DFT results

1. V5Mo (C2/m): r2SCAN meta-GGA lowest Γ-point phonon frequency excluding acoustic modes (imaginary reported as negative) 179.2 cm^-1
2. Sc4As3Se (Cmmm): GGA-PBEsol lowest Γ-point phonon frequency excluding acoustic modes (imaginary reported as negative) 104.2 cm^-1, dimensionless electron–phonon coupling λ_el-ph 0.183, electronic mean free path ℓ at room temperature 14.01 nm